DFT results

CeTbAgS4 (space group Imma) was studied in r2SCAN+rVV10, where its unit cell volume equals 712.0 Å³ and its number of formula units Z equals 4. Within PBEsol, NiAu2Sn4 (space group C2/m) is found to have a unit cell volume (Z = 2) of 299.8 Å³ and a volume per atom of 21.41 Å³. Within r2SCAN, triclinic Cr7Li17O24 (space group P1, No. 1) is found to have a cell volume V (48 atoms) of 397.9 Å³ and a volume per atom of 8.290 Å³. rhombohedral Fe7Mn2Hf3 (space group R-3m, No. 166) was studied in r2SCAN, where its volume of the unit cell (hexagonal axes) equals 509.4 Å³ and its number of atoms in the cell equals 36.